1. NbRhSi (space group Pnma): r2SCAN + spin-orbit coupling (remark: The undoped crystal's own electrons and holes change the coefficient by 10 μV/K or more up to 10²¹ per cm³ at 300 K, up to 10²¹ at 600 K and up to 10²¹ at 900 K, and the second set's often at heavier doping and lower temperature too. Those values hang on the overlap, and on giving electrons and holes the same relaxation time. HSE06 gives these bands no gap) σ/τ (undoped, 300 K) 58 ×10¹⁸ per Ω m s, σ/τ (undoped, 600 K) 60 ×10¹⁸ per Ω m s, σ/τ (undoped, 900 K) 64 ×10¹⁸ per Ω m s
2. Ni5Ga (space group Cmmm): DFT (r2SCAN) PDOS(E_F) of nickel 3d orbitals per eV per atom of Ni 0.78, PDOS(E_F) of gallium 4s orbitals per eV per atom of Ga 0.067, PDOS(E_F) of gallium 4p orbitals per eV per atom of Ga 0.16
3. SrAg2SiSe4 (space group I222), conduction-band electrons: HSE06 + spin-orbit coupling peak thermoelectric power factor per relaxation time at 600 K for a thermopower magnitude of 100 μV/K or more 5.8 ×10¹⁰ W/(m K² s), peak thermoelectric power factor per relaxation time at 900 K for a thermopower magnitude of 100 μV/K or more 17 ×10¹⁰ W/(m K² s)
4. Ba3TiS5 (space group I4/mcm), Nb-for-Ti substitution (Nb_Ti), Δμ at the growth limit of lowest defect ΔH_f: r2SCAN+rVV10 with HSE06 band edges (remark: further charges may be stable) formation energy E_f of the defect with charge +1 for a Fermi level at the top of the valence band -0.82 eV, formation energy E_f of the defect with charge 0 for a Fermi level at the top of the valence band 0.73 eV, formation energy E_f of the defect with charge -1 for a Fermi level at the top of the valence band 3.15 eV
5. ZnSbP (space group R3m): DFT (PBEsol) elastic stiffness c13 54.69 GPa, elastic stiffness c33 135.6 GPa, elastic stiffness c44 32.93 GPa, ν_VRH 0.334, polycrystalline longitudinal elastic wave velocity v_l 4.280 km/s, aggregate shear-wave velocity V_S 2.138 km/s
6. In(101) on TiC(001) (rock salt structure): r2SCAN+rVV10 work of separation 1.75 J/m², work of adhesion W_ad (at most 2γ_metal) 1.03 J/m², contact angle 0 deg, interfacial distance 2.34 Å
7. In6AsSb5 (space group Pmmm): PET-OMat-S (machine-learned potential) formation energy 0.11 eV atom⁻¹
8. K3UPu2S6 (space group C2/m): r2SCAN+rVV10 300 K effective density of valence-band states N_V 4.8e+20 per cm³, ΔE to next VB (same spin) 0.00 eV, energy offset to the valence-band maximum of the other spin channel 2.51 eV
9. Ir(001)–ZnF2(110) interface: r2SCAN+rVV10 (remark: this method failed a lab check: a work of adhesion's change between two substrates) work of separation 0.880 J/m², work of adhesion W_ad (at most 2γ_metal) 0.878 J/m², contact angle 139 deg
10. Ag8InGa4 (space group C2/m): DFT (r2SCAN) ρλ along the worst axis 14.8 ×10⁻¹⁶ Ω m²
11. BeCdSi2P4 (space group I-4): ensemble Monte Carlo (on r2SCAN's valleys corrected by HSE06) drop in electron drift velocity from its peak to its value at twice the peak field 8 %, maximum of the electron velocity–field curve 1.021 10⁷ cm/s, electric field to reach 90% of the maximum electron drift velocity 51 kV/cm, MC-simulated electron mobility μ_n along the applied field 510 cm2/V·s, average energy per electron in an electric field of 100 kV/cm 0.134 eV, transient electron drift velocity averaged over the initial 50 nm at 100 kV/cm 1.08 10⁷ cm/s
12. Cs2SrNpO6 (space group Fm-3m): DFT (r2SCAN) unscreened Drude plasma energy 0.79 eV, lowest plasmon energy 0.80 eV, transparency bandwidth above the plasmon resonance 0.87 eV, solar absorptance α_s (opaque) 82 %, T_lum (film thickness 10 nm) 84 %, absorptive part ε_2 of the interband dielectric function averaged from 800 to 2500 nm 0.44